{"formula": "RhCo", "sg": "P4mm", "case": "(110) surface, 5.5 Å film", "xc": "DFT (r2SCAN)", "remark": "doubtful", "vacuum work function [eV]": 4.71}
{"formula": "Cs2VTe2Se", "sg": "C2/m, no. 12", "xc": "r2SCAN+rVV10", "largest magnetic moment from the spin density integrated over an atomic sphere [Bohr magnetons]": 0.50}
{"formula": "GdSi/β-Ga2O3(100) metal-semiconductor junction", "xc": "DFT (r2SCAN)", "interfacial energy per unit area (γ_int) [J/m²]": -2.90}
{"formula": "CuAu(101) bonded to BaSO4(001)", "xc": "r2SCAN+rVV10", "remark": "this method failed a lab check: a work of adhesion's change between two substrates", "reversible work per unit area to separate the interface into two free surfaces [J/m²]": 0.48, "work of adhesion (capped at twice the metal surface energy) [J/m²]": 0.48, "wetting angle θ [°]": 131}
{"formula": "CsInSnBr4", "sg": "I4mm, no. 107", "xc": "r2SCAN+rVV10", "electron eff. mass (ab plane) [mₑ]": 0.19, "electron effective mass along the c axis [mₑ]": 15}
{"formula": "Ca3PN(110) (Pm-3m)/InP(110) (F-43m) interface", "xc": "r2SCAN+rVV10 with HSE06 band edges", "valence band offset Ev(film) − Ev(substrate) [eV]": 0.725, "conduction band offset Ec(film) − Ec(substrate) [eV]": 0.961}
{"formula": "SrSF", "sg": "Cmce, no. 64", "xc": "DFT (r2SCAN)", "Bader volume averaged over Sr sites [Å^3]": 17.4, "Bader volume averaged over S sites [Å^3]": 26.9, "Bader volume averaged over F sites [Å^3]": 16.0}
{"formula": "Rb3PrTm2Te6", "sg": "C2/m, no. 12", "xc": "r2SCAN+rVV10", "a-axis hole mass mh,a [mₑ]": 0.38, "hole effective mass along b [mₑ]": 0.39, "out-of-plane hole effective mass (⊥ ab) [mₑ]": 2.6}
{"formula": "anti-Ruddlesden-Popper Na4OI2", "xc": "DFT (r2SCAN)", "conduction-band density-of-states effective mass [mₑ]": 0.30, "effective density of states at the conduction band edge at room temperature [cm⁻³]": 4.1e+18, "energy offset of the second conduction band from the first [eV]": 1.42, "mh* [mₑ]": 6.6, "mh* (DOS) [mₑ]": 9.3, "VB effective density of states at room temperature [cm⁻³]": 7.1e+20}
{"formula": "Sr2CaTe3", "sg": "P-3m1", "xc": "DFT (PBEsol)", "C13 [GPa]": 26.63, "C33 [GPa]": 58.95, "C44 [GPa]": 31.06, "VRH Poisson's ratio": 0.245, "polycrystalline longitudinal elastic wave velocity vl [km/s]": 3.752, "speed of sound (shear waves, polycrystal) [km/s]": 2.181}
{"formula": "LaRh3Si2", "sg": "P6/mmm, no. 191", "xc": "DFT (r2SCAN)", "nearest-neighbour Rh–Si distance [Å]": 2.44, "nearest-neighbour La–Si distance [Å]": 3.25}
{"formula": "Ni5InAl4", "sg": "P4/mmm", "xc": "DFT (r2SCAN)", "bare intraband plasma frequency ħω_p [eV]": 6.63, "minimum unscreened plasma energy over polarizations [eV]": 5.88, "lowest bulk plasmon energy [eV]": 17.18, "fraction of incident sunlight absorbed by an opaque specimen [%]": 39, "visible light transmittance of a 10 nm film [%]": 35, "hyperbolic bandwidth [eV]": 0.00}
{"formula": "ScPtAg2", "sg": "P4/mmm, no. 123", "xc": "SevenNet-0 (machine-learned potential)", "ΔEf [eV/atom]": -0.56}
{"formula": "GdYSe2F2", "sg": "P4mm, no. 99", "xc": "r2SCAN shifted to the HSE06 gap", "refractive index extrapolated to infinite wavelength": 2.50, "optical permittivity ε_opt": 6.25, "index of refraction at 589 nm": 2.72, "double refraction at long wavelengths": 0.223, "589 nm birefringence": 0.356, "optical absorption edge at 1 μm⁻¹ (direct transitions only) [eV]": 2.20}
{"formula": "Hf2ZrNi4As4", "sg": "Pm, no. 6", "xc": "DFT (r2SCAN)", "46 component of the elastic stiffness tensor in Voigt notation [GPa]": -0.3}
{"formula": "Sr2PtO4", "sg": "Cmmm, no. 65", "xc": "DFT (PBEsol)", "frequency of the lowest Γ-point optical mode (negative values denote imaginary frequencies) [cm-1]": 85.24}
{"formula": "BaLaCuO2(BO3)", "sg": "P4bm, no. 100", "xc": "DFT (r2SCAN)", "largest magnetic moment from the spin density integrated over an atomic sphere [Bohr magnetons]": 0.51, "average spin splitting in the highest 1 eV of occupied states [eV]": 0.011, "avg. spin splitting (CBM to CBM + 1 eV) [eV]": 0.007, "energy difference E_non-AM − EAM between the most stable non-altermagnetic and altermagnetic orders [meV per magnetic atom]": 0.0}
{"formula": "Cu2Cr3GeS8", "sg": "R-3m, no. 166", "xc": "DFT (r2SCAN)", "root-mean-square displacement of copper along the c axis at 298 K [Å]": 0.089, "square root of the mean-square displacement (MSD) of Cu along an axis normal to c at 298 K [Å]": 0.094, "root-mean-square displacement of chromium along the c axis at 298 K [Å]": 0.074, "square root of the mean-square displacement (MSD) of Cr along an axis normal to c at 298 K [Å]": 0.077, "root-mean-square displacement of germanium along the c axis at 298 K [Å]": 0.077, "square root of the mean-square displacement (MSD) of Ge along an axis normal to c at 298 K [Å]": 0.088}
{"formula": "NiRhCu8", "sg": "P2/m, no. 10", "xc": "SevenNet-l3i5 (machine-learned potential)", "V/N [A^3/atom]": 12.0}
{"formula": "Y3InAl", "sg": "Cmcm, no. 63", "xc": "DFT (r2SCAN)", "bulk modulus [GPa]": 58}
{"formula": "V2O5", "sg": "P321, no. 150", "xc": "r2SCAN+rVV10", "volumetric mass density [g/cm3]": 2.49, "decomposition energy (negative if stable) [meV/atom]": 97, "cohesive energy per atom [eV/atom]": 5.85, "expt.": "V2O5 (Pmmn): density 3.35 g/cm³ (298 K), cohesive energy 5.68 eV per atom (atomization enthalpy at 298 K, from measured heats, thermochemical cycle)"}
{"formula": "CoNi2Ge", "sg": "P4/mmm, no. 123", "case": "on the lattice of CoNi2Sn", "xc": "optB88-vdW+SOC", "DOS near EF (about ±0.2 eV) [states/eV per atom]": 0.928, "maximum local spin moment [Bohr magnetons]": 0.795, "magnitude of the largest atomic orbital magnetic moment [Bohr magnetons]": 0.077}
{"formula": "BaAgAu2Zn", "sg": "I-4m2", "xc": "hybrid DFT (HSE06)", "remark": "without LO-TO splitting", "highest-frequency Γ mode without LO–TO splitting [cm-1]": 121}
{"formula": "FrAcPo2", "sg": "R-3m, no. 166", "xc": "r2SCAN+rVV10", "nearest-neighbour Ac–Po distance [Å]": 3.43, "nearest-neighbour Fr–Po distance [Å]": 3.96}